Calculated properties

A Ga dopant on a Zn site (site 3 of 4) in CdZnTe₂ (P1) (1 in 8) was studied in HSE06, where its calculated widest DOS gap near the Fermi level EF equals 1.208 eV and its calculated gap between the highest occupied and lowest unoccupied levels equals 0.000 eV.
LiSb₄Se₇ (P3̄m1) was studied in r2SCAN+rVV10, where its shear modulus μ equals 19 GPa and its Young's modulus E equals 49 GPa.
Within SevenNet-0 (machine-learned potential), Ni₃CuAl₆ (P3m1) (remark: without LO-TO splitting) is found to have a maximum zone-center phonon frequency (no LO-TO splitting) of 326 cm-1.
The (210) surface of Nb3C (Pmmn) was studied in r²SCAN, where its WF equals 3.94 eV.
α-yttrium fluorosulfide (P4/nmm) was studied in GW (G₀W₀@r2SCAN), where its calculated band-gap energy equals 2.95 eV.
Within r²SCAN, Ga4Al2N4SbP (Cm) is found to have a unit-cell edge length a of 5.994 Å, a lattice parameter b of 10.37 Å, a cell parameter along the c axis of 5.988 Å, a crystal density of 5.121 g/cm³, an average nearest-neighbor distance ⟨dNN⟩ of 2.021 Å and a lattice angle β of the conventional cell of 109.4 °.
Rb3Ce2InSe6 (C2/m) was studied in r2SCAN+rVV10, where its mean atomic volume equals 31.5 Å³ per atom.
Within r2SCAN+rVV10, TeSe₂ (P2₁/c) is found to have a formation energy from the elements of 0.04 eV atom⁻¹.
Within r2SCAN+rVV10, Rb6Br2Cl3F (C2/m) is found to have a mean Bader atomic volume of rubidium of 28.9 Å3, a mean Bader atomic volume of bromine of 45.5 Å3, a mean Bader atomic volume of chlorine of 40.0 Å3 and a mean Bader atomic volume of fluorine of 23.7 Å3.
Within r2SCAN+rVV10, YbGa₂Se₄ (Cccm) is found to have an electron occupation of the 5d subshell per ytterbium atom of 1.4, a mean energy of the filled ytterbium 4f states measured from the Fermi level of -0.06 eV, an electron occupation of the 4s subshell per gallium atom of 1.0, a mean energy of the filled gallium 4s states measured from the Fermi level of -8.54 eV and an electron occupation of the 4p subshell per gallium atom of 1.7.
a tetragonal CrO₂(101)/orthorhombic Cu₃Al(100) junction was studied in r2SCAN+rVV10, where its ideal work of separation (W_sep) equals 2.88 J/m², its closest atomic contact across the interface equals 1.81 Å and its contact potential equals 0.988 eV.
LaAgP2Se6 (P-31c) was studied in r2SCAN+rVV10, where its dE_g/dP equals -43.8 meV/GPa, its calculated band gap volume deformation potential equals 0.92 eV, its calculated derivative of the smallest direct gap with respect to ln V equals 1.01 eV and its modulus of hydrostatic compression equals 21.0 GPa.
Within r2SCAN with spin–orbit coupling, NaTl₂F₇ (R3̄m) is found to have an energy separation of the spin-split valence bands of 0.00 meV, a linear-in-k valence-band spin-splitting parameter of 0.00 eV Å, a SOC-induced conduction-band spin splitting of 0.00 meV and a spin-splitting coefficient αCB of 0.00 eV Å.
Within r²SCAN, Sr₅(BO₃)₃Br (C222₁) is found to have a bulk elastic modulus of 77 GPa.
YTa7O19 (P-6c2) was studied in HSE06, where its net magnetization equals 0.00 μB per atom.
Within r²SCAN, HfTaN₂ (Pbcm) (remark: metallic, and in good metals electrons carry most of the heat) is found to have a K/μ of 1.68, a longitudinal acoustic velocity of 6.20 km/s, a S-wave velocity VS of 3.57 km/s, an average speed of sound of 3.97 km/s, a θD of 530 K and a minimum phonon thermal conductivity of 1.5 W m-1 K-1.